First-principles data

formula; symmetry; system; method; remark; result
Mn2VS4; P-1, #2; at 300 K; r²SCAN; "metallic, and in good metals electrons carry most of the heat; the lattice part leaves out scattering by electrons, so may be too high"; "lattice thermal conductivity along the a axis 6.9 W/(m K); b-axis lattice thermal conductivity 7.1 W/(m K); lattice thermal conductivity along the c axis 7.4 W/(m K)"
TlDySe2; R-3m, #166; Zr_Dy, in the growth that favours it most; r2SCAN+rVV10 with HSE06 band edges; -; E_form (EF at midgap) 0.44 eV
orthorhombic Ca2Sn; -; at 300 K; r²SCAN; -; "cutoff frequency for 50% of the phonon heat transport 40 1/cm; cutoff frequency for 90% of the phonon heat transport 110 1/cm"
FeSO4; Pnma, #62; -; r2SCAN+U and HSE06; -; "high-frequency dielectric constant 2.80; vibrational part of the static dielectric constant 4.88; refractive index 1.67; double refraction 0.011; sub-gap reflectivity R 0.064; electronic polarisability 6.41 Å³ per formula unit"
ordered W0.5Mo0.5SSe; P2/m, #10; two-dimensional (2D) nanosheet, 2 layers; rVV10; -; cleavage energy Ecl 0.49 J m-2
NiGa2CrO6; C2/c, #15; at 600 K; r2SCAN+U; -; "lattice contribution to the thermal conductivity 8.2 W/(m K); kL (no isotope scattering) 8.3 W/(m K); phonon thermal conductivity for a grain size of 100 nm 5.2 W/(m K); lattice thermal diffusivity αL 2.3 mm²/s; isochoric heat capacity Cv 3.63 MJ/(m³ K); heat-capacity-weighted anharmonic phonon linewidth as a percentage of frequency 2.1"
CuNi3Sn2Sb; Cm, #8; -; r2SCAN+rVV10; -; DOS within ~0.4 eV of EF 0.430 states/eV per atom
GaB3N3P; R3m, #160; -; RPA@r2SCAN; -; E_f -0.49 eV/atom
LaY11; P6/mmm; -; r²SCAN; metallic, and in good metals electrons carry most of the heat; "Pugh ratio (K/G) 1.72; compressional wave velocity 3.80 km s⁻¹; vt 2.17 km s⁻¹; vm 2.42 km s⁻¹; Debye temperature θD 222 K; minimum lattice thermal conductivity κ_min 0.43 W/(m K)"
TaCu2; P6/mmm; -; r²SCAN; -; B0 192 GPa
ordered Rb0.5K0.5HSO3; P1, #1; -3% uniaxial strain along [001]; HSE; -; calculated energy band gap 6.44 eV
CaAgP; P-62m; holes; r2SCAN+SOC; The undoped crystal's own electrons and holes change the coefficient by 10 μV/K or more up to 10¹⁸ per cm³ at 300 K, up to 10¹⁹ at 600 K and up to 10¹⁹ at 900 K, and the second set's often at heavier doping and lower temperature too. Those values hang on the gap, and on giving electrons and holes the same relaxation time. r2SCAN usually makes a gap too narrow. HSE06 gives these bands a gap of 0.18 eV; "S (900 K, doping 1e+18 cm⁻³) 20 μV/K; S (900 K, doping 1e+19 cm⁻³) 71 μV/K; S (900 K, doping 1e+20 cm⁻³) 99 μV/K"
C24H32Lu2O22; P-1; -; r2SCAN+rVV10; -; "electron DOS effective mass 10 mₑ; effective density of states in the conduction band at 300 K 8.4e+20 cm⁻³; splitting between the lowest and second-lowest conduction bands 0.00 eV; effective hole mass 8.0 mₑ; density-of-states mass md* for holes 7.1 mₑ; effective density of states for holes at T = 300 K 4.7e+20 cm⁻³"
Ru5Ga4Ge; P4/mmm, #123; -; r²SCAN; -; calculated energy band gap 0.00 eV
Zn3Al on amorphous ZrO2; -; -; r2SCAN with HSE06 band edges; "a learned potential made the glass; doubtful"; hole Schottky barrier 4.174 eV
CoNi7Si8; P-1; -; r²SCAN; -; "C11 339 GPa; C12 44.5 GPa; C13 168 GPa; C22 341 GPa; C23 170 GPa; C33 234 GPa"
MgVO3; Cmcm, #63; at 600 K; r2SCAN+U; -; "median mean free path Λ of thermal energy carriers 17 nm; median vg (heat carriers) 3.9 km s⁻¹; median phonon lifetime (heat-carrying modes) 4.4 ps"
W3TiC4; Cmm2, #35; -; HSE; -; cell volume per atom 10.3 Å3/atom
Eu2BiS4; Pnma, #62; -; r²SCAN; -; cell volume per atom 24.5 Å3/atom
CaRh2Ga3; Cmcm, #63; -; r²SCAN; -; density of states at the Fermi level 0.42 per eV per atom
Y11Cu4Zn9; Cmmm, #65; -; r²SCAN; -; E_f -0.32 eV/atom
PaOSeI; R3m; -; r2SCAN+rVV10; -; "Bader partial charge averaged over Pa sites 2.48 e; Bader partial charge averaged over O sites -1.22 e; Bader partial charge averaged over Se sites -0.81 e; Bader partial charge averaged over I sites -0.46 e"
Ag2BiF6; C2/m, #12; -; r²SCAN; elastically unstable; C46 7.8 GPa
Pb2YSbO6; C2/m, #12; -; r²SCAN; -; "average Bader volume of Pb 20.8 Å³; average Bader volume of Y 11.9 Å³; average Bader volume of Sb 8.8 Å³; average Bader volume of O 13.5 Å³"